Benchmark for β-LiAl (Fd-3m)

Band gap. Calculations give 0.00 eV with hybrid DFT (HSE06), 0.00 eV with PBE+D3(BJ), 0.00 eV with r²SCAN+D3(BJ), 0.00 eV with DFT (r2SCAN), 0.00 eV with DFT-PBE, 0.00 eV with PBEsol+D3(BJ), 0.00 eV with TPSS, 0.00 eV with DFT (LDA), 0.00 eV with DFT-PBEsol, 0.00 eV with PBEsol+SOC, 0.00 eV with rSCAN, 0.00 eV with PBE+D4, 0.00 eV with r²SCAN+D3(BJ)-ATM and 0.00 eV with PW91. Experiment gives 0 eV (NaTl type, metallic, no gap).

Entropy at 300 K. Calculations give 45.62 J/(K mol LiAl) with DFT-PBEsol and 46.28 J/(K mol LiAl) with PET-OMAD-S (machine-learned potential). Measurements give 46.9 J/(mol K) (standard entropy, 298 K).

Density. Calculations give 1.755 g/cm³ with DFT-PBE, 1.77 g/cm³ with DFT (r2SCAN) and 1.785 g/cm³ with DFT-PBEsol. Measurements give 1.725 g/cm³ (δ, cubic).